Simulation summary

r²SCAN+DMFT at 600 K with a fixed double counting, paramagnetic, with an assumed rate for phonons run on orthorhombic ThMnSi2 (thorium manganese silicide) [Cmcm, orthorhombic] finished: DMFT resistivity at 600 K = 124 μΩ cm, S(600 K) from paramagnetic DMFT = -8 μV K⁻¹